Calculated properties

At the DFT (r2SCAN) level, ZrAl3-type Pd3Tl (I4/mmm) shows a volume of the unit cell (Z = 4) of 264.5 Å³ and a volume per atom of 16.53 Å³. At the DFT (LDA) level, tetragonal PTO (P4mm) shows a volume of the unit cell of 59.80 Å³ and a number of atoms in the cell of 5.